First-principles data

At the DFT-r2SCAN level, Pd8NiV2 (space group C2/m) shows an absolute value of the nuclear quadrupole coupling constant of nickel of 15.8 MHz and a maximum nickel nuclear quadrupole resonance (NQR) frequency of 7.91 MHz.
According to GAM, ordered In0.5Ga0.5As0.75Sb0.25 (space group P3m1) (external pressure of 2 GPa) has a cell volume per atom of 28.4 A^3/atom.